Ni8RhIr2 (space group C2/m)
functional: DFT-r2SCAN
Fermi-level DOS projected onto Ni 3d orbitals (per eV per Ni atom): 1.04
Fermi-level DOS projected onto Rh 4d orbitals (per eV per Rh atom): 0.83
Fermi-level DOS projected onto Ir 5d orbitals (per eV per Ir atom): 0.76

rhombohedral Ca$_{4}$Pd$_{2}$AgAu intermetallic (space group R-3m, no. 166)
functional: DFT-r2SCAN
Fermi-level DOS projected onto Ca 3d orbitals (per eV per Ca atom): 0.49
Fermi-level DOS projected onto Pd 4d orbitals (per eV per Pd atom): 0.082
Fermi-level DOS projected onto Ag 4d orbitals (per eV per Ag atom): 0.021
Fermi-level DOS projected onto Au 5d orbitals (per eV per Au atom): 0.029

orthorhombic HfZrCoCu intermetallic (space group Amm2, no. 38)
functional: DFT-r2SCAN
Fermi-level DOS projected onto Hf 5d orbitals (per eV per Hf atom): 0.65
Fermi-level DOS projected onto Zr 4d orbitals (per eV per Zr atom): 0.87
Fermi-level DOS projected onto Co 3d orbitals (per eV per Co atom): 0.33
Fermi-level DOS projected onto Cu 3d orbitals (per eV per Cu atom): 0.099

orthorhombic Ba$_{3}$Ag$_{8}$Zn$_{3}$ intermetallic (space group Immm, no. 71)
functional: DFT-r2SCAN
Fermi-level DOS projected onto Ba 5d orbitals (per eV per Ba atom): 0.68
Fermi-level DOS projected onto Ag 4d orbitals (per eV per Ag atom): 0.031
Fermi-level DOS projected onto Zn 3d orbitals (per eV per Zn atom): 0.004

monoclinic Ag$_{3}$ZnIn$_{2}$ intermetallic (space group C2/c, no. 15)
functional: DFT-r2SCAN
Fermi-level DOS projected onto Ag 4d orbitals (per eV per Ag atom): 0.046
Fermi-level DOS projected onto Zn 3d orbitals (per eV per Zn atom): 0.006
Fermi-level DOS projected onto In 5s orbitals (per eV per In atom): 0.10
Fermi-level DOS projected onto In 5p orbitals (per eV per In atom): 0.41

tetragonal strontium manganese rhodium germanide (Sr$_{2}$MnRh$_{3}$Ge$_{4}$) (space group P-4m2, no. 115)
functional: DFT-r2SCAN
Fermi-level DOS projected onto Sr 4d orbitals (per eV per Sr atom): 0.43
Fermi-level DOS projected onto Mn 3d orbitals (per eV per Mn atom): 0.68
Fermi-level DOS projected onto Rh 4d orbitals (per eV per Rh atom): 0.79
Fermi-level DOS projected onto Ge 4s orbitals (per eV per Ge atom): 0.053
Fermi-level DOS projected onto Ge 4p orbitals (per eV per Ge atom): 0.52

orthorhombic TaCrCo intermetallic (space group Amm2, no. 38)
functional: DFT-r2SCAN
Fermi-level DOS projected onto Ta 5d orbitals (per eV per Ta atom): 0.77
Fermi-level DOS projected onto Cr 3d orbitals (per eV per Cr atom): 0.87
Fermi-level DOS projected onto Co 3d orbitals (per eV per Co atom): 1.10

orthorhombic Co$_{2}$SrSbN (space group Cmcm, no. 63)
functional: DFT-r2SCAN
Fermi-level DOS projected onto Sr 4d orbitals (per eV per Sr atom): 0.092
Fermi-level DOS projected onto Co 3d orbitals (per eV per Co atom): 0.42
Fermi-level DOS projected onto Sb 5s orbitals (per eV per Sb atom): 0.011
Fermi-level DOS projected onto Sb 5p orbitals (per eV per Sb atom): 0.18
Fermi-level DOS projected onto N 2p orbitals (per eV per N atom): 0.12

orthorhombic NdPt intermetallic (space group Cmcm, no. 63)
functional: DFT-r2SCAN
Fermi-level DOS projected onto Nd 5d orbitals (per eV per Nd atom): 0.80
Fermi-level DOS projected onto Pt 5d orbitals (per eV per Pt atom): 0.13

monoclinic Hf$_{2}$SbTe$_{2}$ (space group P2$_{1}$/m, no. 11)
functional: r2SCAN+rVV10
Fermi-level DOS projected onto Hf 5d orbitals (per eV per Hf atom): 0.93
Fermi-level DOS projected onto Sb 5s orbitals (per eV per Sb atom): 0.009
Fermi-level DOS projected onto Sb 5p orbitals (per eV per Sb atom): 0.18
Fermi-level DOS projected onto Te 5s orbitals (per eV per Te atom): 0.006
Fermi-level DOS projected onto Te 5p orbitals (per eV per Te atom): 0.15

HfTiN (space group Cmmm)
functional: DFT-r2SCAN
Fermi-level DOS projected onto Hf 5d orbitals (per eV per Hf atom): 0.46
Fermi-level DOS projected onto Ti 3d orbitals (per eV per Ti atom): 0.64
Fermi-level DOS projected onto N 2p orbitals (per eV per N atom): 0.072

monoclinic Mg$_{8}$Rh$_{2}$In intermetallic (space group C2/m, no. 12)
functional: DFT-r2SCAN
Fermi-level DOS projected onto Rh 4d orbitals (per eV per Rh atom): 0.26
Fermi-level DOS projected onto In 5s orbitals (per eV per In atom): 0.040
Fermi-level DOS projected onto In 5p orbitals (per eV per In atom): 0.69

monoclinic La$_{2}$AgSn$_{2}$ intermetallic (space group C2/m, no. 12)
functional: DFT-r2SCAN
Fermi-level DOS projected onto La 5d orbitals (per eV per La atom): 0.56
Fermi-level DOS projected onto La 4f orbitals (per eV per La atom): 0.062
Fermi-level DOS projected onto Ag 4d orbitals (per eV per Ag atom): 0.037
Fermi-level DOS projected onto Sn 5s orbitals (per eV per Sn atom): 0.015
Fermi-level DOS projected onto Sn 5p orbitals (per eV per Sn atom): 0.18

tetragonal MgRuGa$_{5}$ intermetallic (space group P4/mmm, no. 123)
functional: DFT-r2SCAN
Fermi-level DOS projected onto Ru 4d orbitals (per eV per Ru atom): 0.47
Fermi-level DOS projected onto Ga 4s orbitals (per eV per Ga atom): 0.050
Fermi-level DOS projected onto Ga 4p orbitals (per eV per Ga atom): 0.23

tetragonal uranium osmium silicide (UOs$_{2}$Si$_{2}$) (space group I4/mmm, no. 139)
functional: DFT-r2SCAN
Fermi-level DOS projected onto U 6d orbitals (per eV per U atom): 0.34
Fermi-level DOS projected onto U 5f orbitals (per eV per U atom): 1.17
Fermi-level DOS projected onto Os 5d orbitals (per eV per Os atom): 0.57
Fermi-level DOS projected onto Si 3p orbitals (per eV per Si atom): 0.11

trigonal Mg$_{2}$PdAl$_{6}$ intermetallic (space group P-3m1, no. 164)
functional: DFT-r2SCAN
Fermi-level DOS projected onto Pd 4d orbitals (per eV per Pd atom): 0.14
Fermi-level DOS projected onto Al 3p orbitals (per eV per Al atom): 0.27

monoclinic hafnium vanadium zinc carbide (Hf$_{2}$V$_{4}$Zn$_{3}$C$_{3}$) (space group C2/c, no. 15)
functional: DFT-r2SCAN
Fermi-level DOS projected onto Hf 5d orbitals (per eV per Hf atom): 0.53
Fermi-level DOS projected onto V 3d orbitals (per eV per V atom): 0.84
Fermi-level DOS projected onto Zn 3d orbitals (per eV per Zn atom): 0.016
Fermi-level DOS projected onto C 2p orbitals (per eV per C atom): 0.057

VMoMnFeAl (space group R3m)
functional: DFT-r2SCAN
Fermi-level DOS projected onto V 3d orbitals (per eV per V atom): 0.17
Fermi-level DOS projected onto Mo 4d orbitals (per eV per Mo atom): 0.31
Fermi-level DOS projected onto Mn 3d orbitals (per eV per Mn atom): 0.19
Fermi-level DOS projected onto Fe 3d orbitals (per eV per Fe atom): 0.50
Fermi-level DOS projected onto Al 3p orbitals (per eV per Al atom): 0.070

hexagonal Ca$_{2}$RhGa$_{3}$ intermetallic (space group P6$_{3}$/mmc, no. 194)
functional: DFT-r2SCAN
Fermi-level DOS projected onto Ca 3d orbitals (per eV per Ca atom): 0.28
Fermi-level DOS projected onto Rh 4d orbitals (per eV per Rh atom): 0.39
Fermi-level DOS projected onto Ga 4s orbitals (per eV per Ga atom): 0.033
Fermi-level DOS projected onto Ga 4p orbitals (per eV per Ga atom): 0.40

tetragonal Zr$_{5}$TiIn$_{4}$ intermetallic (space group P4/mmm, no. 123)
functional: DFT-r2SCAN
Fermi-level DOS projected onto Zr 4d orbitals (per eV per Zr atom): 1.15
Fermi-level DOS projected onto Ti 3d orbitals (per eV per Ti atom): 1.07
Fermi-level DOS projected onto In 5s orbitals (per eV per In atom): 0.023
Fermi-level DOS projected onto In 5p orbitals (per eV per In atom): 0.27

SrMg9In3 (space group C2/m)
functional: DFT-r2SCAN
Fermi-level DOS projected onto Sr 4d orbitals (per eV per Sr atom): 0.66
Fermi-level DOS projected onto In 5s orbitals (per eV per In atom): 0.077
Fermi-level DOS projected onto In 5p orbitals (per eV per In atom): 0.36

trigonal Ti$_{5}$Fe$_{7}$ intermetallic (space group P-3m1, no. 164)
functional: DFT-r2SCAN
Fermi-level DOS projected onto Ti 3d orbitals (per eV per Ti atom): 0.62
Fermi-level DOS projected onto Fe 3d orbitals (per eV per Fe atom): 0.42

monoclinic MgNb$_{5}$Rh$_{6}$ intermetallic (space group P2/m, no. 10)
functional: DFT-r2SCAN
Fermi-level DOS projected onto Nb 4d orbitals (per eV per Nb atom): 0.91
Fermi-level DOS projected onto Rh 4d orbitals (per eV per Rh atom): 0.41

tetragonal Fe$_{2}$CoIr$_{9}$ intermetallic (space group P4/mmm, no. 123)
functional: DFT-r2SCAN
Fermi-level DOS projected onto Fe 3d orbitals (per eV per Fe atom): 0.48
Fermi-level DOS projected onto Co 3d orbitals (per eV per Co atom): 0.63
Fermi-level DOS projected onto Ir 5d orbitals (per eV per Ir atom): 0.79

cubic IrSnBi intermetallic (space group F-43m, no. 216)
functional: DFT-r2SCAN
Fermi-level DOS projected onto Ir 5d orbitals (per eV per Ir atom): 0.47
Fermi-level DOS projected onto Sn 5s orbitals (per eV per Sn atom): 0.16
Fermi-level DOS projected onto Sn 5p orbitals (per eV per Sn atom): 0.47
Fermi-level DOS projected onto Bi 6s orbitals (per eV per Bi atom): 0.11
Fermi-level DOS projected onto Bi 6p orbitals (per eV per Bi atom): 0.44

TiTaNb2 (space group P4/mmm)
functional: DFT-r2SCAN
Fermi-level DOS projected onto Ti 3d orbitals (per eV per Ti atom): 1.85
Fermi-level DOS projected onto Ta 5d orbitals (per eV per Ta atom): 0.99
Fermi-level DOS projected onto Nb 4d orbitals (per eV per Nb atom): 1.32

orthorhombic strontium bismuth fluoride (Sr$_{2}$BiF$_{8}$) (space group Immm, no. 71)
functional: DFT-r2SCAN
Fermi-level DOS projected onto Sr 4d orbitals (per eV per Sr atom): 0.018
Fermi-level DOS projected onto Bi 6s orbitals (per eV per Bi atom): 0.84
Fermi-level DOS projected onto Bi 6p orbitals (per eV per Bi atom): 0.009
Fermi-level DOS projected onto F 2p orbitals (per eV per F atom): 0.24

LaPd2P2 (space group P4/nmm)
functional: DFT-r2SCAN
Fermi-level DOS projected onto La 5d orbitals (per eV per La atom): 0.25
Fermi-level DOS projected onto La 4f orbitals (per eV per La atom): 0.075
Fermi-level DOS projected onto Pd 4d orbitals (per eV per Pd atom): 0.23
Fermi-level DOS projected onto P 3p orbitals (per eV per P atom): 0.28

Nb2CrFe (space group P4/mmm)
functional: DFT-r2SCAN
Fermi-level DOS projected onto Nb 4d orbitals (per eV per Nb atom): 0.48
Fermi-level DOS projected onto Cr 3d orbitals (per eV per Cr atom): 0.52
Fermi-level DOS projected onto Fe 3d orbitals (per eV per Fe atom): 0.64

Fe3Co4Pt (space group P4/mmm)
functional: DFT-r2SCAN
Fermi-level DOS projected onto Fe 3d orbitals (per eV per Fe atom): 0.31
Fermi-level DOS projected onto Co 3d orbitals (per eV per Co atom): 0.50
Fermi-level DOS projected onto Pt 5d orbitals (per eV per Pt atom): 0.60

Ba2GeSi3 (space group Fmmm)
functional: DFT-r2SCAN
Fermi-level DOS projected onto Ba 5d orbitals (per eV per Ba atom): 0.43
Fermi-level DOS projected onto Ge 4s orbitals (per eV per Ge atom): 0.17
Fermi-level DOS projected onto Ge 4p orbitals (per eV per Ge atom): 0.34
Fermi-level DOS projected onto Si 3p orbitals (per eV per Si atom): 0.35

rhombohedral Y$_{3}$Rh$_{8}$Sn intermetallic (space group R3m, no. 160)
functional: DFT-r2SCAN
Fermi-level DOS projected onto Y 4d orbitals (per eV per Y atom): 0.34
Fermi-level DOS projected onto Rh 4d orbitals (per eV per Rh atom): 0.80
Fermi-level DOS projected onto Sn 5s orbitals (per eV per Sn atom): 0.15
Fermi-level DOS projected onto Sn 5p orbitals (per eV per Sn atom): 0.24